We ran r2SCAN+rVV10 on Na2TeO3 [P21/c] and found that its crystallographic density Dx is 4.23 g/cm3, its ΔE vs. competing phases is 33 meV atom⁻¹ and its cohesive energy is 3.85 eV per atom.
We ran r2SCAN on Ta₂PbCs₂O₇ [Fmm2, #42] and found that its crystallographic density Dx is 7.97 g/cm3 and its cohesive energy is 5.90 eV per atom.
When ordered NaGa₀.₅Al₀.₅Si [P6̄m2, #187] is calculated with r2SCAN+rVV10, the crystallographic density Dx is 2.43 g/cm3 and the cohesive energy is 3.19 eV per atom.
When Bi₂Co₂Cs [I4/mmm, #139] is calculated with r2SCAN, the crystallographic density Dx is 8.27 g/cm3, the ΔE vs. competing phases is 329 meV atom⁻¹, the cohesive energy is 2.83 eV per atom and the DOS at the Fermi level is 0.58 per eV per atom.
When Ag₆Ge [P6₃/m, #176] is calculated with r2SCAN+rVV10, the crystallographic density Dx is 10.07 g/cm3, the ΔE vs. competing phases is 69 meV atom⁻¹, the cohesive energy is 3.23 eV per atom and the DOS at the Fermi level is 0.27 per eV per atom.
We ran PBE on Sn₃PdSr [I4mm, #107] and found that its crystallographic density Dx is 6.76 g/cm3, its ΔE vs. competing phases is -31 meV atom⁻¹, its cohesive energy is 3.53 eV per atom and its DOS at the Fermi level is 0.39 per eV per atom.
We ran r2SCAN on Pt₆GdKB₂ [P6/mmm, #191] and found that its crystallographic density Dx is 11.61 g/cm3, its ΔE vs. competing phases is 142 meV atom⁻¹, its cohesive energy is 5.67 eV per atom and its DOS at the Fermi level is 0.30 per eV per atom.
When Fe₁₀Rb₄O₁₇ [P1, #1] is calculated with r2SCAN, the crystallographic density Dx is 4.46 g/cm3, the ΔE vs. competing phases is 42 meV atom⁻¹ and the cohesive energy is 4.86 eV per atom.
In experiments on InSb (zincblende, F-43m), the density is 5.7751 g/cm³ (300 K) and the cohesive energy is 2.8 eV per atom. We ran r2SCAN on InSb [P4/nmm] and found that its crystallographic density Dx is 6.55 g/cm3, its ΔE vs. competing phases is 215 meV atom⁻¹, its cohesive energy is 2.51 eV per atom and its DOS at the Fermi level is 0.29 per eV per atom.
In experiments on YH2 (Fm-3m), the density is 4.29 g/cm³ (fcc). When δ-YH2 [Fm-3m] is calculated with r2SCAN+rVV10, the crystallographic density Dx is 4.32 g/cm3, the ΔE vs. competing phases is -26 meV atom⁻¹, the cohesive energy is 3.83 eV per atom and the DOS at the Fermi level is 0.21 per eV per atom.
When Ru₂MnNb [Fm3̄m, #225] is calculated with PBE, the crystallographic density Dx is 9.78 g/cm3, the ΔE vs. competing phases is -30 meV atom⁻¹, the cohesive energy is 6.25 eV per atom and the DOS at the Fermi level is 0.76 per eV per atom.
As measured, WS2 (R3m) has a density of 7.73 g/cm³ (3R). We ran r2SCAN+D4 on 3R-tungsten(IV) sulfide [R3m, #160] and found that its crystallographic density Dx is 7.53 g/cm3 and its ΔE vs. competing phases is -920 meV atom⁻¹.
We ran r2SCAN+rVV10 on InTaO3 [Pm-3m] and found that its crystallographic density Dx is 8.75 g/cm3, its ΔE vs. competing phases is 200 meV atom⁻¹ and its cohesive energy is 6.24 eV per atom.
Experiment gives CoRbO2 (orthorhombic, Pbca) a density of 4.46 g/cm³ (powder, directly measured, not X-ray density). When CoRbO₂ [P4₁2₁2, #92] is calculated with r2SCAN+U, the crystallographic density Dx is 4.42 g/cm3 and the ΔE vs. competing phases is 7 meV atom⁻¹.
We ran r2SCAN+rVV10 on KBaSb [P63/mmc] and found that its crystallographic density Dx is 4.32 g/cm3, its ΔE vs. competing phases is -64 meV atom⁻¹ and its cohesive energy is 3.01 eV per atom.
We ran r2SCAN on Be₄Ni₃Fe [Im3̄m, #229] and found that its crystallographic density Dx is 6.33 g/cm3, its ΔE vs. competing phases is 75 meV atom⁻¹, its cohesive energy is 4.54 eV per atom and its DOS at the Fermi level is 0.25 per eV per atom.
We ran r2SCAN on Tc₂ReC [P6̄m2, #187] and found that its crystallographic density Dx is 13.48 g/cm3, its ΔE vs. competing phases is 3 meV atom⁻¹, its cohesive energy is 6.98 eV per atom and its DOS at the Fermi level is 0.53 per eV per atom.
When RbCaF3 (Pm-3m) is measured, the density is 3.429 g/cm³ (cubic perovskite, 298 K, X-ray density). When cubic rubidium calcium trifluoride is calculated with r2SCAN, the crystallographic density Dx is 3.44 g/cm3, the ΔE vs. competing phases is -16 meV atom⁻¹ and the cohesive energy is 4.81 eV per atom.
Experiment gives ReO3 (cubic, Pm-3m) a density of 7.424 g/cm³ (293 K, X-ray density). When ReO₃ (rhenium(VI) oxide) [Pnma, #62] is calculated with PBE, the crystallographic density Dx is 7.86 g/cm3, the ΔE vs. competing phases is 430 meV atom⁻¹, the cohesive energy is 5.54 eV per atom and the DOS at the Fermi level is 0.48 per eV per atom.
We ran r2SCAN on LiHgBF₆ [P1, #1] and found that its crystallographic density Dx is 4.40 g/cm3 and its cohesive energy is 4.10 eV per atom.
As measured, KBr (Fm-3m) has a density of 2.75 g/cm³ (NaCl type, 293 K, X-ray) and a = 6.6 Å (NaCl type, 298 K). We ran PBEsol on rock-salt potassium bromide [Fm3̄m, #225] and found that its crystallographic density Dx is 2.804 g/cm3, its ⟨dNN⟩ is 3.279 angstrom, its lattice constant a is 6.557 angstrom and its mean bond length between the K site and its 6 nearest neighbours is 3.279 angstrom.
Measurements on Rb2TiF6 (P-3m1) find a density of 3.6 g/cm³. We ran r2SCAN on cubic rubidium hexafluorotitanate(IV) and found that its crystallographic density Dx is 3.51 g/cm3, its ΔE vs. competing phases is 19 meV atom⁻¹ and its cohesive energy is 4.79 eV per atom.
We ran PBE on Cu₃OsHf₄ [I4₁/amd, #141] and found that its crystallographic density Dx is 13.23 g/cm3, its ΔE vs. competing phases is 26 meV atom⁻¹, its cohesive energy is 5.85 eV per atom and its DOS at the Fermi level is 0.84 per eV per atom.
When Sn₃Au₅Gd₄ [P4̄3m, #215] is calculated with r2SCAN, the crystallographic density Dx is 10.69 g/cm3, the ΔE vs. competing phases is 89 meV atom⁻¹, the cohesive energy is 4.39 eV per atom and the DOS at the Fermi level is 0.36 per eV per atom.
We ran r2SCAN on SnFeSe₂ [Pmmn, #59] and found that its crystallographic density Dx is 5.29 g/cm3, its ΔE vs. competing phases is 57 meV atom⁻¹ and its cohesive energy is 3.62 eV per atom.
When CuNa₅O₂S [P4/mmm, #123] is calculated with r2SCAN+rVV10, the crystallographic density Dx is 2.47 g/cm3, the ΔE vs. competing phases is -10 meV atom⁻¹ and the cohesive energy is 3.33 eV per atom.
Experimentally, ZrSiTe (P4/nmm) has a density of 6.309 g/cm³ (tetragonal, X-ray density from lattice parameters). We ran PBE on ZrSiTe (zirconium silicon telluride) [P4/nmm, #129] and found that its crystallographic density Dx is 5.86 g/cm3, its ΔE vs. competing phases is -37 meV atom⁻¹, its cohesive energy is 5.21 eV per atom and its DOS at the Fermi level is 0.25 per eV per atom.
When PdCoF₆ [R3̄, #148] is calculated with r2SCAN+U, the crystallographic density Dx is 4.80 g/cm3 and the ΔE vs. competing phases is -23 meV atom⁻¹.
We ran r2SCAN+D4 on NbSe₂I₂ [C2/m, #12] and found that its crystallographic density Dx is 5.43 g/cm3 and its ΔE vs. competing phases is -25 meV atom⁻¹.
When Cs5MnO4 [P-1] is calculated with r2SCAN, the crystallographic density Dx is 4.79 g/cm3 and the cohesive energy is 3.24 eV per atom.
When Sn₄BaK [P3̄m1, #164] is calculated with r2SCAN, the crystallographic density Dx is 4.95 g/cm3, the ΔE vs. competing phases is 19 meV atom⁻¹, the cohesive energy is 3.11 eV per atom and the DOS at the Fermi level is 0.46 per eV per atom.
Measurements on SnOS (phase not stated) find a density of 5.31 g/cm³ (experimental, not X-ray). We ran PBEsol on SnOS [P2₁3, #198] and found that its crystallographic density Dx is 5.892 g/cm3, its ⟨dNN⟩ is 2.296 angstrom, its lattice constant a is 5.729 angstrom and its mean bond length between the Sn site and its 3 nearest neighbours is 2.116 angstrom.